First-principles data

ordered CdSnSb0.5P1.5 (C2, No. 5); r2SCAN+rVV10 and r2SCAN (remark: signs depend on the cell's orientation); piezoelectric stress coefficient (e34): -0.03 C/m²; piezoelectric stress coefficient (e36): -0.05 C/m²
B8O (Cm, No. 8); r²SCAN (remark: signs depend on the cell's orientation); piezoelectric stress coefficient (e11): 0.01 C/m²; piezoelectric stress coefficient (e12): 0.00 C/m²; piezoelectric stress coefficient (e13): -0.01 C/m²; piezoelectric stress coefficient (e15): 0.01 C/m²; piezoelectric stress coefficient (e24): 0.23 C/m²; piezoelectric stress coefficient (e26): -0.07 C/m²
Zn2OS (I-42d, No. 122); r²SCAN (remark: signs depend on the cell's orientation); piezoelectric stress coefficient (e14): -0.43 C/m²; piezoelectric stress coefficient (e36): -0.41 C/m²
HfP2S6 (R3, No. 146); r2SCAN+rVV10 and r2SCAN (remark: signs depend on the cell's orientation); piezoelectric stress coefficient (e11): 0.00 C/m²; piezoelectric stress coefficient (e14): 0.01 C/m²; piezoelectric stress coefficient (e15): 0.02 C/m²; piezoelectric stress coefficient (e22): 0.06 C/m²; piezoelectric stress coefficient (e31): 0.00 C/m²; piezoelectric stress coefficient (e33): 0.00 C/m²